When Na2Co(CO3)2 [P-1] is calculated with r2SCAN+U, the Neel temperature is 8.0 K, the mean field temperature is 17 K, the Curie Weiss temperature is -20 K, the magnon bandwidth is 3.2 meV, the fastest magnon speed is 2.1 km/s and the slowest magnon speed is 0.24 km/s.
When potassium chromium plutonium telluride (K3CrPu2Te6) [C2/m] is calculated with HSE, the theoretical band gap is 0.87 eV.
When LuCo2BGe [I4mm] is calculated with HSE, the theoretical band gap is 0.00 eV.
When ordered Cd0.5Zn0.5O [Pmn2_1] is calculated with r2SCAN with spin–orbit coupling (remark: The undoped crystal's own electrons and holes change the coefficient by 10 μV/K or more up to 10¹⁹ per cm³ at 600 K and up to 10²⁰ at 900 K, and the second set's often at heavier doping and lower temperature too. Those values, of which some even have their sign reversed, hang on the gap, and on giving electrons and holes the same relaxation time. r2SCAN usually makes a gap too narrow. HSE06 gives these bands a gap of 1.47 eV), the undoped Seebeck coefficient with scattering by density of states (300 K) is -556 μV/K, the undoped Seebeck coefficient with scattering by density of states (600 K) is -245 μV/K and the undoped Seebeck coefficient with scattering by density of states (900 K) is -153 μV/K.